Sr2(CN2)Br2 (space group C2/m) / DFT-r2SCAN / effective hole mass along a direction 12° from the a axis: 0.90 m₀ / hole effective mass along [010]: 4.1 m₀ / hole effective mass at 12° from the c* axis: 8.0 m₀